First-principles data

r2SCAN+rVV10 gives K3Ag2CeBr9 in P-3m1 a conduction-band density-of-states effective mass of 28 m_0, an effective density of states in the conduction band at room temperature of 3.7e+21 cm⁻³, a ΔE to next CB of 0.21 eV, a m_h* of 2.9 m_0, a valence-band density-of-states effective mass of 5.5 m_0 and an effective density of states in the valence band at room temperature of 3.3e+20 cm⁻³.

r2SCAN+rVV10 predicts that KCu2ICl2 in P21/m has a conduction-band density-of-states effective mass of 0.42 m_0, an effective density of states in the conduction band at room temperature of 6.8e+18 cm⁻³, a ΔE to next CB of 1.20 eV, a m_h* of 7.8 m_0, a valence-band density-of-states effective mass of 9.4 m_0 and an effective density of states in the valence band at room temperature of 7.2e+20 cm⁻³.

r2SCAN+rVV10 gives NaMn(SCN)3·3H2O in P-3 a conduction-band density-of-states effective mass of 6.9 m_0, an effective density of states in the conduction band at room temperature of 4.5e+20 cm⁻³, an energy of the next same-spin conduction band above the lowest conduction band of 0.03 eV, a m_h* of 24 m_0, a valence-band density-of-states effective mass of 18 m_0 and an effective density of states in the valence band at room temperature of 1.9e+21 cm⁻³.

r2SCAN+rVV10 gives K2Mg3SiAs4 in C222 a conduction-band density-of-states effective mass of 0.83 m_0, an effective density of states in the conduction band at room temperature of 1.9e+19 cm⁻³, a ΔE to next CB of 0.76 eV, a m_h* of 0.73 m_0, a valence-band density-of-states effective mass of 1.2 m_0 and an effective density of states in the valence band at room temperature of 3.5e+19 cm⁻³.

r2SCAN gives Eu2GeB2O8 in Pbcn a conduction-band density-of-states effective mass of 6.4 m_0, an effective density of states in the conduction band at room temperature of 4e+20 cm⁻³, an energy of the next same-spin conduction band above the lowest conduction band of 0.00 eV, a ΔE from CBM to opposite-spin CBM of 3.86 eV, a m_h* of 4.0 m_0 and a valence-band density-of-states effective mass of 2.2 m_0.

r2SCAN+rVV10 predicts that Cs2RbEuCl6 in R-3m has a conduction-band density-of-states effective mass of 5.7 m_0, an effective density of states in the conduction band at room temperature of 3.4e+20 cm⁻³, an energy of the next same-spin conduction band above the lowest conduction band of 4.68 eV, a ΔE from CBM to opposite-spin CBM of 3.97 eV, a m_h* of 4.5 m_0 and a valence-band density-of-states effective mass of 4.4 m_0.

r2SCAN predicts that KLa(NH2)4 in C2/c has a conduction-band density-of-states effective mass of 0.51 m_0, an effective density of states in the conduction band at room temperature of 9.2e+18 cm⁻³, a ΔE to next CB of 1.23 eV, a m_h* of 4.9 m_0, a valence-band density-of-states effective mass of 4.4 m_0 and an effective density of states in the valence band at room temperature of 2.3e+20 cm⁻³.

r2SCAN+rVV10 gives β-indium monoselenide in P6_3/mmc a conduction-band density-of-states effective mass of 0.12 m_0, an effective density of states in the conduction band at room temperature of 1.1e+18 cm⁻³, a ΔE to next CB of 1.03 eV, a m_h* of 0.32 m_0, a valence-band density-of-states effective mass of 0.71 m_0 and an effective density of states in the valence band at room temperature of 1.5e+19 cm⁻³. When InSe (γ, R3m) is measured, the hole mass is 0.17 m_e (along c, photoluminescence).

r2SCAN+rVV10 gives CsGdMnTe3 in Cmcm a conduction-band density-of-states effective mass of 4.8 m_0, an effective density of states in the conduction band at room temperature of 2.6e+20 cm⁻³, an energy of the next same-spin conduction band above the lowest conduction band of 0.01 eV, a m_h* of 1.1 m_0, a valence-band density-of-states effective mass of 1.5 m_0 and an effective density of states in the valence band at room temperature of 4.5e+19 cm⁻³.

r2SCAN+rVV10 gives C7H15F6N2O2P in P21 a conduction-band density-of-states effective mass of 7.7 m_0, an effective density of states in the conduction band at room temperature of 5.4e+20 cm⁻³, a ΔE to next CB of 0.00 eV, a m_h* of 3.0 m_0, a valence-band density-of-states effective mass of 4.0 m_0 and an effective density of states in the valence band at room temperature of 2e+20 cm⁻³.

r2SCAN+U predicts that Li2FeSnO4 in C2/c has a conduction-band density-of-states effective mass of 0.46 m_0, an effective density of states in the conduction band at room temperature of 7.8e+18 cm⁻³, an energy of the next same-spin conduction band above the lowest conduction band of 1.63 eV, a m_h* of 48 m_0, a valence-band density-of-states effective mass of 25 m_0 and an effective density of states in the valence band at room temperature of 3.1e+21 cm⁻³.

r2SCAN predicts that Mg5NpN5 in C2/m has a conduction-band density-of-states effective mass of 11 m_0, an effective density of states in the conduction band at room temperature of 8.7e+20 cm⁻³, an energy of the next same-spin conduction band above the lowest conduction band of 0.00 eV, a m_h* of 1.5 m_0, a valence-band density-of-states effective mass of 2.4 m_0 and an effective density of states in the valence band at room temperature of 9.2e+19 cm⁻³.

r2SCAN+U+rVV10 gives MnF5 in Pnma a conduction-band density-of-states effective mass of 4.4 m_0, an effective density of states in the conduction band at room temperature of 2.3e+20 cm⁻³, an energy of the next same-spin conduction band above the lowest conduction band of 0.00 eV, a ΔE from CBM to opposite-spin CBM of 2.14 eV, a m_h* of 4.0 m_0 and a valence-band density-of-states effective mass of 3.6 m_0.

r2SCAN predicts that CeThTiN4 in Cmcm has a conduction-band density-of-states effective mass of 2.1 m_0, an effective density of states in the conduction band at room temperature of 7.5e+19 cm⁻³, a ΔE to next CB of 0.00 eV, a m_h* of 0.38 m_0, a valence-band density-of-states effective mass of 0.95 m_0 and an effective density of states in the valence band at room temperature of 2.3e+19 cm⁻³.

r2SCAN+rVV10 gives GeHF5 in Cc a conduction-band density-of-states effective mass of 0.80 m_0, an effective density of states in the conduction band at room temperature of 1.8e+19 cm⁻³, a ΔE to next CB of 1.79 eV, a m_h* of 16 m_0, a valence-band density-of-states effective mass of 16 m_0 and an effective density of states in the valence band at room temperature of 1.6e+21 cm⁻³.

r2SCAN+rVV10 predicts that K2HgZn2Se4 in C2/m has a conduction-band density-of-states effective mass of 2.3 m_0, an effective density of states in the conduction band at room temperature of 8.6e+19 cm⁻³, a ΔE to next CB of 1.09 eV, a m_h* of 0.76 m_0, a valence-band density-of-states effective mass of 2.2 m_0 and an effective density of states in the valence band at room temperature of 8.4e+19 cm⁻³.

r2SCAN+U gives ferric phosphate in Pna2_1 a conduction-band density-of-states effective mass of 21 m_0, an effective density of states in the conduction band at room temperature of 2.4e+21 cm⁻³, an energy of the next same-spin conduction band above the lowest conduction band of 0.00 eV, a m_h* of 5.8 m_0, a valence-band density-of-states effective mass of 8.1 m_0 and an effective density of states in the valence band at room temperature of 5.8e+20 cm⁻³.

r2SCAN+U predicts that Rb2TlFeO4 in I-4 has a conduction-band density-of-states effective mass of 0.65 m_0, an effective density of states in the conduction band at room temperature of 1.3e+19 cm⁻³, an energy of the next same-spin conduction band above the lowest conduction band of 0.94 eV, a m_h* of 20 m_0, a valence-band density-of-states effective mass of 15 m_0 and an effective density of states in the valence band at room temperature of 1.4e+21 cm⁻³.

r2SCAN+U+rVV10 gives FeH2C8O8F12 in P-1 a conduction-band density-of-states effective mass of 15 m_0, an effective density of states in the conduction band at room temperature of 1.4e+21 cm⁻³, an energy of the next same-spin conduction band above the lowest conduction band of 0.00 eV, a ΔE from CBM to opposite-spin CBM of 0.01 eV, a valence-band density-of-states effective mass of 11 m_0 and an effective density of states in the valence band at room temperature of 9.3e+20 cm⁻³.

r2SCAN+U predicts that Li2CoF4 in C2/m has a conduction-band density-of-states effective mass of 27 m_0, an effective density of states in the conduction band at room temperature of 3.6e+21 cm⁻³, an energy of the next same-spin conduction band above the lowest conduction band of 0.00 eV, a m_h* of 13 m_0, a valence-band density-of-states effective mass of 18 m_0 and an effective density of states in the valence band at room temperature of 1.9e+21 cm⁻³.

r2SCAN+rVV10 predicts that K3NaIn2Br6 in C2/m has a conduction-band density-of-states effective mass of 0.63 m_0, an effective density of states in the conduction band at room temperature of 1.3e+19 cm⁻³, a ΔE to next CB of 1.05 eV, a m_h* of 4.4 m_0, a valence-band density-of-states effective mass of 8.1 m_0 and an effective density of states in the valence band at room temperature of 5.8e+20 cm⁻³.

r2SCAN+U predicts that Li5Fe3O2F10 in P1 has a conduction-band density-of-states effective mass of 31 m_0, an effective density of states in the conduction band at room temperature of 4.3e+21 cm⁻³, an energy of the next same-spin conduction band above the lowest conduction band of 0.01 eV, a ΔE from CBM to opposite-spin CBM of 0.56 eV, a m_h* of 3.6 m_0 and a valence-band density-of-states effective mass of 3.5 m_0.

r2SCAN+rVV10 predicts that Tl3IrF7 in Cm has a conduction-band density-of-states effective mass of 24 m_0, an effective density of states in the conduction band at room temperature of 3e+21 cm⁻³, an energy of the next same-spin conduction band above the lowest conduction band of 2.35 eV, a m_h* of 3.5 m_0, a valence-band density-of-states effective mass of 2.9 m_0 and an effective density of states in the valence band at room temperature of 1.3e+20 cm⁻³.

r2SCAN+rVV10 gives CsSbSe2 in P2_1/c a conduction-band density-of-states effective mass of 0.87 m_0, an effective density of states in the conduction band at room temperature of 2e+19 cm⁻³, a ΔE to next CB of 0.57 eV, a m_h* of 1.3 m_0, a valence-band density-of-states effective mass of 2.3 m_0 and an effective density of states in the valence band at room temperature of 8.8e+19 cm⁻³.